{"compound": "Rh-Pd-In compound RhPd5In2", "space_group": "Pbam", "method": "r2SCAN", "mean Bader charge on rhodium atoms [e]": -0.25, "mean Bader charge on palladium atoms [e]": -0.29, "mean Bader charge on indium atoms [e]": 0.84}
{"compound": "Ti-Mn-Rh-Al compound TiMnRhAl", "space_group": "I-4m2", "method": "r2SCAN", "magnitude of e²qQ/h at the Al site [MHz]": 1.33, "highest-frequency Al NQR line [MHz]": 0.397}
{"compound": "C8H6Cl2CuN2", "space_group": "C2/m", "method": "r²SCAN+rVV10", "enthalpy of formation [eV per atom]": -0.12}
{"compound": "C4H14F5N2Sc", "space_group": "Ibam", "system": "p-type carriers", "method": "r²SCAN + spin-orbit coupling", "remark": "The holes are so heavy that they may hop rather than move in bands, which the calculation assumes", "Seebeck coefficient at room temperature and a carrier concentration of 1e+18 cm⁻³ [uV/K]": 752, "Seebeck coefficient at room temperature and a carrier concentration of 1e+19 cm⁻³ [uV/K]": 554, "Seebeck coefficient at room temperature and a carrier concentration of 1e+20 cm⁻³ [uV/K]": 356, "Seebeck coefficient at room temperature and a carrier concentration of 1e+21 cm⁻³ [uV/K]": 167}
{"compound": "Cu7Au2", "space_group": "P-31m", "method": "EAM (force field)", "second-order elastic constant C44 [GPa]": 20.67, "ν (Hill average)": 0.421, "polycrystalline longitudinal sound velocity [km s⁻¹]": 3.441, "aggregate shear-wave velocity VS [km s⁻¹]": 1.274, "Debye temperature from elastic constants [K]": 182.2}
{"compound": "calcium magnesium manganese fluoride CaMgMnF6", "space_group": "P-31c", "method": "r²SCAN+U", "energy above the convex hull [meV atom⁻¹]": 75, "ρ [g/cc]": 3.38}
{"compound": "Sc-Ni-Ir compound Sc8Ni2Ir", "space_group": "C2/m", "method": "r2SCAN", "Sc 3d electron count per atom (filled states)": 1.9, "centre of gravity of the occupied Sc 3d states with respect to the Fermi energy [eV]": -1.43, "Ni 3d electron count per atom (filled states)": 8.8, "centre of gravity of the occupied Ni 3d states with respect to the Fermi energy [eV]": -2.04, "Ir 5d electron count per atom (filled states)": 8.1, "centre of gravity of the occupied Ir 5d states with respect to the Fermi energy [eV]": -3.02}
{"compound": "Zr2NiRuSb2", "space_group": "I-42d", "system": "holes", "method": "HSE06 + spin-orbit coupling", "Seebeck coefficient at room temperature and a carrier concentration of 1e+18 cm⁻³ [uV/K]": 459, "Seebeck coefficient at room temperature and a carrier concentration of 1e+19 cm⁻³ [uV/K]": 272, "Seebeck coefficient at room temperature and a carrier concentration of 1e+20 cm⁻³ [uV/K]": 138, "Seebeck coefficient at room temperature and a carrier concentration of 1e+21 cm⁻³ [uV/K]": 86}
{"compound": "C16H12Br2N4O", "space_group": "Fdd2", "method": "r²SCAN+rVV10 shifted to the HSE06 gap", "long-wavelength limit of the optical refractive index n∞": 1.91, "electronic contribution to the dielectric constant": 3.65, "n at 589 nm": 1.99, "static electronic birefringence": 0.351, "birefringence value (Δn) at λ = 589 nm": 0.407, "Abbe number": 15}
{"compound": "Hf2BiSb", "space_group": "P4mm", "method": "r2SCAN", "Hf 5d electron count per atom (filled states)": 3.1, "centre of gravity of the occupied Hf 5d states with respect to the Fermi energy [eV]": -1.85, "Bi 6s electron count per atom (filled states)": 1.7, "centre of gravity of the occupied Bi 6s states with respect to the Fermi energy [eV]": -10.86, "Bi 6p electron count per atom (filled states)": 3.4, "centre of gravity of the occupied Bi 6p states with respect to the Fermi energy [eV]": -2.56}
{"compound": "cerium ruthenium boride CeRu4B4", "space_group": "I41/acd", "system": "99Ru nuclear gamma resonance (NGR) spectrum", "method": "r2SCAN", "Ru isomer shift δ (vs. Ru metal) [mm/s]": -0.22, "quadrupole coupling eQV_zz at the Ru site [mm/s]": -0.39, "electric field gradient (EFG) Vzz at ruthenium nuclei [×10²¹ V/m²]": -5.05, "ηQ(Ru)": 0.84}
{"compound": "Zr-V-Fe compound ZrVFe", "space_group": "Amm2", "method": "r2SCAN", "compression modulus [GPa]": 125}
{"compound": "Y-Rh-Au compound Y5RhAu2", "space_group": "Pbam", "method": "r2SCAN", "mean atomic volume [Å³/atom]": 25.2}
{"compound": "NTe", "space_group": "Cmcm", "method": "RPA@r²SCAN", "enthalpy of formation [eV per atom]": 1.00}
{"compound": "radium niobium fluoride RaNb2F11", "space_group": "Ibam", "method": "r2SCAN", "mean atomic volume [Å³/atom]": 17.6}
{"compound": "alpha-Sn", "space_group": "Fd-3m", "system": "+1.5% biaxial strain in the (001) plane", "method": "PET-MAD-S 1.6 (machine-learned potential)", "orientation-averaged phonon thermal conductivity at room temperature [W/(m K)]": 17.08, "lattice thermal conductivity perpendicular to the c axis at room temperature [W/(m K)]": 17.66, "c-axis κ_lat at room temperature [W/(m K)]": 15.92, "isotopically pure lattice thermal conductivity κ_pure at room temperature, averaged over x, y and z [W/(m K)]": 18.00, "experimental value": "unstrained Sn (I41/amd): thermal conductivity 0.666 W/(cm K) (300 K, high-purity), thermal conductivity 0.516 W/(cm K) (along c, 298.2 K); unstrained Sn (β, I41/amd): thermal conductivity 74 W/(m K) (single crystal, in the basal plane, 298 K)"}
{"compound": "beryllium oxide BeO", "space_group": "P42/mnm", "method": "r2SCAN", "u_rms,∥c(Be, 298 K) [Å]": 0.062, "√⟨u_⊥c²⟩ of Be at 298 K [Å]": 0.066, "u_rms,∥c(O, 298 K) [Å]": 0.055, "√⟨u_⊥c²⟩ of O at 298 K [Å]": 0.059}
{"compound": "bismuth manganese telluride Bi2MnTe4", "space_group": "R-3m", "method": "AM05", "second-order elastic constant C33 [GPa]": 17.2, "second-order elastic constant C44 [GPa]": 13.1, "second-order elastic constant C66 [GPa]": 21.0}
{"compound": "lanthanum magnesium silicide La3Mg4Si4", "space_group": "Immm", "method": "r2SCAN", "ratio of the two largest principal plasma energies (smaller/larger)": 0.95, "α_sol (flat surface) [%]": 49, "visible light transmittance of a film 10 nm thick [%]": 22, "LSPR quality factor −ε′/ε″ (λ = 633 nm)": 0.00, "optical reflectivity at a wavelength of 633 nm [%]": 47, "polarization-dependent reflectance difference (633 nm) [points]": 5}
{"compound": "Y3SbP", "space_group": "Pnma", "method": "r²SCAN+rVV10", "total spin mag. moment incl. SO coupling [μB per formula unit]": 0.23}
{"compound": "hafnium indium boride Hf2InB", "space_group": "P63/mmc", "method": "r2SCAN", "partial DOS of Hf 5d states at EF per eV and Hf atom": 0.66, "partial DOS of In 5s states at EF per eV and In atom": 0.041, "partial DOS of In 5p states at EF per eV and In atom": 0.36, "partial DOS of B 2p states at EF per eV and B atom": 0.14}
{"compound": "ordered Ga0.5Al0.5P0.5Sb0.5", "space_group": "P3m1", "system": "neutral missing Al atom (V_Al) (next to 1 P and 3 Sb), 48-atom supercell", "method": "PBEsol", "calculated HOMO-LUMO energy gap ΔEHL [eV]": 0.000}
{"compound": "Ir3Ge7", "space_group": "Im-3m", "method": "r2SCAN", "mean atomic volume [Å³/atom]": 16.5}
{"compound": "(001) KB5O7(OH)2·H2O surface", "space_group": "P21/c", "system": "H termination above O (out of B2O), O2H (out of O3H), half a layer of O, O (out of O3H), B, B (out of BO), 2 B and O, from the bulk band edges", "method": "r²SCAN+rVV10", "E_vac − E_VBM [eV]": 8.36}